DFT results

Formula, Symmetry, System, Functional, Remark, Result
GePt2, #139, -, r²SCAN, -, N(E_F) with SOC 0.26 per eV per atom
MgP2Sr2, #36, -, r²SCAN, -, lowest zone-centre optic mode frequency (negative when imaginary) 85.08 cm-1; mean κ_lat (T = 300 K) 3.429 W/(m K); average lattice thermal conductivity of the isotopically pure crystal at 300 K 3.458 W/(m K)
Ba3Mn2O9W, #164, "neutral Vac_Mn defect, 30-atom cell, from the pure elements", PBEsol, -, formation enthalpy 2.90 eV
Ba5Bi2O10, Cc, -, r²SCAN, -, energy above the convex hull 5 meV per atom; cohesive energy E_c 4.76 eV atom⁻¹; density ρ 6.69 g/cm3; E_form (SOC) -2.167 eV atom⁻¹
BaCuLaO3, #63, -, r²SCAN shifted to the HSE06 gap, -, long-wavelength refractive index 1.99; high-frequency dielectric constant 3.97; refractive index at 589 nm 2.05; long-wavelength refractive-index anisotropy 0.076; birefringence (λ = 589 nm) 0.094; ν_d 24
NNb3Zn3, #227, -, r²SCAN, -, "ω_p,mid/ω_p,max (principal values) 1; solar absorptance α_s (flat surface) 45 %; T_vis (daylight, 10 nm thick film) 22 %; plasmonic figure of merit −ε′/ε″ at 633 nm 0.00; reflectance R at λ = 633 nm 52 %; reflectance contrast between polarisations at 633 nm 0 points"
B2BaPt7Sr2, #166, -, r²SCAN, -, shear modulus G 58.3 GPa; elastic modulus (E) 153 GPa; Poisson's ratio ν 0.31; density ρ 13.2 g/cm3; bulk modulus of elasticity 134 GPa; universal anisotropy factor A_U 0.32
Ni(111) on TiO2(100) (rutile structure), -, -, r²SCAN+rVV10, -, interface distance d_int 1.61 Å
AgHfScTe4, #74, -, PET-MAD-S 1.6 (machine-learned potential), -, incompressibility 51 GPa
AsBaMgSbSr, #36, -, r²SCAN+rVV10 and r²SCAN, signs depend on the cell's orientation, piezoelectric modulus e15 0.04 C/m2; piezoelectric modulus e24 -0.43 C/m2; piezoelectric modulus e31 0.19 C/m2; piezoelectric modulus e32 -0.22 C/m2; piezoelectric modulus e33 0.10 C/m2
Mo2Pd9Zn, #123, -, r²SCAN, -, E_form -0.12 eV atom⁻¹
C2SiTi, #115, -, HSE06, -, E_form -0.13 eV atom⁻¹
inverse spinel O4SnZn2, #91, "Vac_O defect, site 8d at 0.01 0.26 0.76", r²SCAN with HSE06 band edges, further charges may be stable, number of unpaired electrons in the +2 charge state 0.00; number of unpaired electrons in the +1 charge state 1; number of unpaired electrons in the 0 charge state 0.00
Bi4Pt3Rh, #10, -, r²SCAN, -, N(E_F) with SOC 0.45 per eV per atom
CuGa3, #71, -, r²SCAN, -, single-crystal elastic constant C11 124 GPa; single-crystal elastic constant C12 57.9 GPa; single-crystal elastic constant C13 57.1 GPa; single-crystal elastic constant C22 122 GPa; single-crystal elastic constant C23 62.8 GPa; single-crystal elastic constant C33 113 GPa
LaPdPt2Si2, #164, -, r²SCAN, -, Im ε_inter at ħω = 3 eV 9.0; Im ε_inter at ħω = 5 eV 9.7
Ga3TiZr4, #25, -, r²SCAN, -, ⟨q_Bader⟩(Zr) 1.11 e; ⟨q_Bader⟩(Ti) -0.09 e; ⟨q_Bader⟩(Ga) -1.45 e
chalcopyrite InAlAs2, I-42d, Mg on In's site, r²SCAN+rVV10 with HSE06 band edges, -, charge-state transition level (0/-) referenced to the VBM 0.04 eV; charge-state transition level (0/-) under the CBM 1.60 eV
glassy Si36.36N18.18O45.45 (at.%), -, "W_Si defect, mean over sites", HSE06, this method missed its lab check in oxides; a learned potential made the glass; HSE06 spreads holes too much in silica, "ε_vert(+2→+1) − E_VBM 1.77 eV; vertical charge transition level below the CBM, charge +2 to +1 3.69 eV; ε_vert(+1→0) − E_VBM 3.31 eV; vertical charge transition level below the CBM, charge +1 to 0 2.15 eV; ε_vert(0→+1) − E_VBM 1.22 eV; vertical charge transition level below the CBM, charge 0 to +1 4.24 eV"
MgAl2O4 (110)/Si (110) heterojunction, -, -, r²SCAN+rVV10 with HSE06 band edges, -, VBO (MgAl2O4 relative to Si) -4.33 eV; CBO (MgAl2O4 relative to Si) 1.83 eV
LiVO(PO4)·2H2O, Cmce, -, r²SCAN with spin–orbit coupling, -, spin contribution to the magnetization 0.09 T
MnTe2O5, Pbcn, -, r²SCAN+U and HSE06, -, static dielectric constant 14.8
CaLaNiFeO6, Pc, -, r²SCAN+U, -, "square root of the a-axis mean-square displacement of Ca at 298 K 0.082 Å; root-mean-square displacement of calcium atoms along b at 298 K 0.087 Å; u_rms,∥c(Ca, 298 K) 0.084 Å; square root of the a-axis mean-square displacement of La at 298 K 0.071 Å; root-mean-square displacement of lanthanum atoms along b at 298 K 0.072 Å; u_rms,∥c(La, 298 K) 0.071 Å"
BiRhS2, #166, -, r²SCAN, "metallic, and in good metals electrons carry most of the heat", Pugh's ratio B/G 3.80; speed of sound (longitudinal) 4.14 km/s; sound velocity v_T (shear mode) 1.83 km/s; mean sound speed 2.06 km/s; characteristic Debye temperature Θ 220 K; amorphous limit of the lattice thermal conductivity 0.56 W/(m K)
antifluorite Na2Se, -, (331) facet, r²SCAN+rVV10, -, specific surface energy 0.42 J m-2
Ti2VGa2, P4/mbm, -, r²SCAN, -, incompressibility 127 GPa
AlInO3, #194, -, "r²SCAN, Reuss's bound at 300 K", -, "B_R (300 K, r2SCAN) 200.5 GPa"
zinc-blende InP, F-43m, Be on In's site next to Be on In's site, HSE06, the host may rearrange around Be_In–Be_In(0), net magnetic moment of the defect with charge 0 0 μ_B
vanadomalayaite (CaO5SiV), -, -, r²SCAN+U, -, mean-field critical temperature 24 K; T_CW 16 K; energy span of the magnon dispersion 22 meV; maximum magnon velocity 2.7 km/s; lowest magnon velocity 0.22 km/s
Pt, #229, -, r²SCAN, -, Im ε_inter at ħω = 0.5 eV 35; Im ε_inter at ħω = 0.75 eV 40; Im ε_inter at ħω = 1 eV 44; Im ε_inter at ħω = 1.25 eV 36; Im ε_inter at ħω = 1.5 eV 25; Im ε_inter at ħω = 2 eV 14
FeHf2InO6, #7, -, r²SCAN+U, -, density ρ 7.72 g/cm3; energy relative to the most stable decomposition products 73 meV per atom
As2Ca3GaLiS2, #10, -, r²SCAN, -, total magnetic moment per atom 0.00 μ_B/atom